DFT results

monoclinic BaLaAlSe$_{4}$ (space group P2$_{1}$/m, #11)
functional: r²SCAN+rVV10
convex hull distance ΔE$_{hull}$: 8 meV/atom
cohesive energy per atom: 4.94 eV per atom
mass per unit volume: 5.10 g/cc

Ba3Bi2O6 (space group I4/mmm)
functional: r2SCAN
convex hull distance ΔE$_{hull}$: 42 meV/atom
cohesive energy per atom: 4.70 eV per atom
mass per unit volume: 7.23 g/cc
E$_{form}$ (SOC): -2.106 eV per atom